beta-PdCl2 (R-3); HSE06; computed E_gap 2.5 eV
wolframite InTaO4 (P2/c); r2SCAN; enthalpy of formation -2.6 eV atom⁻¹
RbKAl2Ge2 (R3m); r2SCAN; calculated density 2.69 g/cm3; energy relative to competing phases 102 meV atom⁻¹; cohesive energy Ec 2.91 eV atom⁻¹
Pt2Te3 (R-3m); optB86b-vdW; calculated density 10.63 g/cm3; energy relative to competing phases -1 meV atom⁻¹; DOS(EF) 0.29 per eV per atom